rhombohedral calcium bismuth aluminum oxide CaBi2Al2O7 (R32) by r2SCAN meta-GGA → unit-cell volume (hexagonal axes, 36 atoms) 561.2 Å³